DFT results

trigonal Mg4Ta2O9(0001) on top of rhombohedral Sr3P2O8(0001) was studied in r2SCAN+rVV10 with HSE06 band edges, where its Ev(Mg4Ta2O9) - Ev(Sr3P2O8) equals 0.13 eV and its Ec(Mg4Ta2O9) - Ec(Sr3P2O8) equals -1.52 eV.
Within r2SCAN meta-GGA, Sr3MoN4 (Pmn2_1, orthorhombic) is found to have an energy separation between the two highest valence bands of 0.04 eV.
Cs3Sr(BO3)2 (P-3m1) was studied in r2SCAN meta-GGA, where its optical dielectric constant (real part, 633 nm) equals 2.2 and its imaginary part of the dielectric constant at a wavelength of 633 nm equals 0.01.
Within r2SCAN+rVV10 and HSE06, Y6CoBr10 (P-1, triclinic) is found to have a band center of the strongest IR absorption of 249 cm-1, an integrated IR intensity (strongest peak) of 451 km/mol, an infrared intensity sum of 2895 km/mol and a highest polar longitudinal optical phonon frequency of 279 cm-1.
YSb on GaAs(110) was studied in r2SCAN with HSE06 band edges (remark: this method failed a lab check: a barrier's change between two contacts on one III–V crystal; this method failed a lab check: a barrier's change between two nitrides or other such compounds on Si or Ge), where its n-type barrier height equals 0.710 eV and its p-type barrier height equals 0.515 eV.
Rb2AgNp3S8 (P1) was studied in r2SCAN+rVV10, where its net magnetization equals 0.22 T.
Within r2SCAN meta-GGA, Cs4PtS (P4/mmm, tetragonal) is found to have a linear pressure coefficient of Eg of 65.2 meV/GPa, a calculated volumetric deformation potential of the energy gap of -0.96 eV, a calculated dE_g^dir/d ln V of -0.96 eV and a bulk modulus −V(∂P/∂V) of 14.7 GPa.
CdGeN2 (I-42d) was studied in PBEsol+D3(BJ), where its calculated electronic band gap equals 0.91 eV.
MnCo3H4 (Pm-3m, cubic) was studied in r2SCAN meta-GGA, where its unscreened Drude plasma energy equals 4.58 eV, its lowest-energy plasmon equals 21.97 eV, its absorptance averaged over the solar spectrum in the opaque limit equals 44 %, its luminous transmittance T_lum for a 10 nm thin film equals 17 % and its average interband dielectric loss factor ε″ over the 800–2500 nm band equals 17.
Sc6TcO12 (R-3, rhombohedral) was studied in r2SCAN meta-GGA, where its electron density-of-states effective mass equals 13 m_0, its effective DOS Nc (T = 300 K) equals 1.1e+21 per cm³, its energy separation to the next conduction band of the same spin equals 0.00 eV, its hole effective mass mh* equals 34 m_0, its mh* (DOS) equals 21 m_0 and its 300 K effective density of valence-band states NV equals 2.5e+21 per cm³.
Within HSE06 hybrid DFT, K3TaPo2Se2 (Fmm2) is found to have a calculated minimum direct band gap of 1.93 eV, a calculated Eg (with SOC) of 1.58 eV and a calculated direct band gap with SOC of 1.58 eV.
KNa3Cl4 (Cmmm) was studied in r2SCAN+rVV10, where its number of 3p electrons per potassium atom in filled states equals 6.0, its normalized first moment of the occupied K 3p projected density of states about the VBM equals -10.65 eV, its number of 3p electrons per chlorine atom in filled states equals 5.8 and its normalized first moment of the occupied Cl 3p projected density of states about the VBM equals -0.72 eV.